First-principles data

Calculations on C$_{16}$H$_{12}$N$_{8}$S$_{2}$ (No. 2) with HSE06+D3 yield a calculated E$_{g}$ of 2.86 eV.

With r2SCAN, we obtain for Er2Au2In (P4/mbm) a per-atom electron population of the occupied In(5p) states of 2.4 and an In 5p-band center vs. E$_{F}$ (occupied states) of -2.42 eV.

Calculations on a vacancy on the selenium sublattice ($\mathrm{V_{Se}}$) in Sb$_{4}$Se$_{3}$S$_{3}$ (No. 26) (2a site, fractional coordinates 0, 0.05, 0.69, growth limit where the defect forms most readily) with r²SCAN+rVV10 with HSE06 band edges (remark: further charges may be stable) yield an E$_{form}$ at the VBM (q = +2) of -0.83 eV, an E$_{form}$ at the VBM (q = +1) of 0.43 eV and an E$_{form}$ at the VBM (q = 0) of 1.17 eV.

Calculations on wurtzite BeTe (pressure: 2 GPa) with r2SCAN yield a calculated lowest direct bandgap of 3.276 eV. When BeTe (F-43m) at ambient pressure is measured, the smallest direct gap is 4.1 eV (298 K).